Cd2Zn2Te3Se [C2] was studied in r2SCAN+rVV10, where its theoretical electronic band gap equals 1.31 eV. B4P3As [I-42m] (-2% uniaxial strain along [001]) was studied in GFN1-xTB (tight binding), where its cell volume per atom equals 12.1 Å³/atom. Within r²SCAN, Ta₂SrF₁₁ [Ibam] is found to have an E_f of -3.59 eV/atom. Ti₂MnSr₃O₉ [P3̄m1] was studied in r2SCAN+U, where its average Bader charge of Sr equals 1.63 e, its average Bader charge of Mn equals 2.03 e, its average Bader charge of Ti equals 2.37 e and its average Bader charge of O equals -1.29 e. Al on the Cu site (AlCu) in Al₂Cu₂Te₃Se [C2] was studied in r2SCAN+rVV10 with HSE06 band edges (remark: further charges may be stable), where its (+2/0) transition level above the valence band equals 1.26 eV and its (+2/0) transition level below the conduction band equals 0.79 eV. La₃SbN₂ [Pmmn] was studied in r2SCAN+rVV10, where its bulk elastic modulus equals 74 GPa. monolayer WSSe (S side down) on a TaN(110) electrode was studied in r2SCAN+rVV10 with HSE06 band edges (remark: this method failed a lab check: a barrier's change between two contacts, against spectra), where its φBn equals 0.409 eV and its φBp equals 1.521 eV. Within HSE06, a Br interstitial (Brᵢ) in glassy Al₂O₃ (remark: this method missed its lab check; a learned potential made the glass) is found to have a σ[ε_vert(+1→0) − E_VBM] over sites of 0.14 eV and a σ[ε_vert(0→-1) − E_VBM] over sites of 0.29 eV. A (101) slab of Zn₂SiO₄ [I4̄2d] (a half-occupied layer of Zn termination above Zn and O) was studied in r²SCAN, where its theoretical surface band gap equals 2.98 eV. Within r²SCAN, Ir₁₁Mg₆B₅ [Pmm2] is found to have an avg. Bader vol. (Mg) of 5.0 Å^3, an avg. Bader vol. (Ir) of 20.3 Å^3 and an avg. Bader vol. (B) of 6.4 Å^3. Within r2SCAN+rVV10, VO₁₂S₃ [P1̄] is found to have an average Bader charge of V of 2.33 e, an average Bader charge of S of 4.01 e and an average Bader charge of O of -1.20 e. Bi₂Sc₂Ba₂As [I4/mmm] was studied in r2SCAN+rVV10, where its cell volume per atom equals 33.0 Å³/atom. Within r2SCAN+rVV10 and r2SCAN, orthorhombic SiS2 [Ibam] is found to have an average ħω_LO of 67 meV. SnGeSe [P4/nmm] was studied in r²SCAN, where its D(E) averaged from about 0.2 eV below to about 0.2 eV above EF equals 0.300 states/eV per atom. AlAuCa [Pnma] was studied in r²SCAN, where its √⟨u²⟩ per Cartesian component for Ca at 298 K equals 0.099 Å, its √⟨u²⟩ per Cartesian component for Au at 298 K equals 0.095 Å and its √⟨u²⟩ per Cartesian component for Al at 298 K equals 0.098 Å. Within r²SCAN, PdVTa₆ [I4/mmm] is found to have a magnetization M of 0.00 μ_B/atom. Within r²SCAN, CsNO₂ [P3₁21] is found to have an average phonon frequency of the Cs atoms of 57 1/cm, an average phonon frequency of the N atoms of 617 1/cm and an average phonon frequency of the O atoms of 379 1/cm. Within r²SCAN, IrTiCa₂O₆ [P2₁/c] is found to have an E_f of -2.65 eV/atom. InIrBa [P2₁/c] was studied in r²SCAN, where its unscreened Drude plasma energy equals 2.37 eV, its minimum principal-axis bare plasma energy ħω_p,min equals 1.71 eV, its lowest plasmon energy equals 9.94 eV, its percentage of solar radiation absorbed by an opaque slab equals 50 %, its visible transmittance T_vis at a film thickness of 10 nm equals 39 % and its width of the energy range where the principal components of Re ε differ in sign equals 0.00 eV. AgNiCl2F3 [C2/c] was studied in r2SCAN+U shifted to the HSE06 gap, where its theoretical excess of the optical onset over the energy gap equals 0.18 eV, its direct absorption onset at α = 10 μm⁻¹ equals 1.79 eV, its linear absorption coefficient (direct transitions, 589 nm) equals 21 per μm and its ideal PCE at 0.5 μm absorber thickness (direct transitions only) equals 26.2 %. AgNiZr₄ [P4/mcc] was studied in r²SCAN, where its E_f equals -0.14 eV/atom. A (0001) slab of SnCuNd₃S₇ [P6₃] (a half-occupied layer of S termination above S and, on the other side, a half-occupied layer of S termination above Cu) was studied in r²SCAN, where its averaged surface energy E_surf equals 0.72 J m-2 and its isotropic part of the mean tensile surface stress equals 0.7 N/m. Within r²SCAN, CuBa₄Sb₃O₁₂ [Im3̄m] is found to have an imaginary part of the interband dielectric function at 3 eV of 1.7 and an imaginary part of the interband dielectric function at 5 eV of 1.2. CdHgZn2Se4 [P-42m] (+4.5% shear strain between [110] and [001]) was studied in Stillinger-Weber (force field), where its strain energy per atom equals 4.365 meV per atom and its shearing stress equals 1.253 GPa. Within PBEsol+DMFT, B2 FeCo (+0.8% [001] uniaxial strain) is found to have a maximum PM-phase persistent d-shell moment of 2.294 μB and a largest instantaneous d-electron local moment of 2.605 μB. Within r2SCAN with HSE06's shift, glassy silver-silicon-tellurium-selenium (13 at.% Ag, 10 at.% Si, 67 at.% Te and 10 at.% Se) (remark: a learned potential made the glass; this method failed a lab check: Tauc gap, between like materials) is found to have a theoretical Tauc gap of 0.551 eV. AlGa₂P₂Sb [I4̄m2] was studied in PET-OMAD-S (machine-learned potential), where its lowest q = 0 optical phonon frequency ν_opt (minus sign if imaginary) equals 66.24 1/cm. GePH [Cmc2₁] was studied in r2SCAN+rVV10, where its hole DOS mass mdh equals 3.0 m0, its NV (300 K) equals 1.3e+20 per cm³ and its energy separation between the two highest valence bands equals 0.37 eV. Tl2Au2P2Se6 [C2/m] was studied in r2SCAN with spin–orbit coupling (remark: The undoped crystal's own electrons and holes change the coefficient by 10 μV/K or more up to 10¹⁸ per cm³ at 900 K, and the second set's often at heavier doping and lower temperature too. Those values hang on the gap, and on giving electrons and holes the same relaxation time. r2SCAN usually makes a gap too narrow. HSE06 gives these bands a gap of 1.55 eV), where its ni(600 K) equals 1.7e+15 per cm³ and its ni(900 K) equals 1.4e+17 per cm³. Within MACE-MPA-0 (machine-learned potential), Ga₆NiLi [P4/mmm] is found to have an isotropic shear modulus μ (Hill approximation) of 18.77 GPa, a Young's modulus E in the Hill approximation of 50.61 GPa, a c11 of 80.02 GPa, a c12 of 30.07 GPa, a c13 of 48.25 GPa and a c33 of 99.78 GPa. OsSbSe [P21/c] was studied in r²SCAN, where its average phonon frequency of the Os atoms equals 158 1/cm, its average phonon frequency of the Sb atoms equals 163 1/cm and its average phonon frequency of the Se atoms equals 211 1/cm. Within r²SCAN, PtCoO₃ [Cmmm] is found to have a D(E) averaged from about 0.4 eV below to about 0.4 eV above EF of 0.259 states/eV per atom, a spin polarization near the Fermi level of -79.78 % and a max. atomic spin moment ms of 2.696 μB.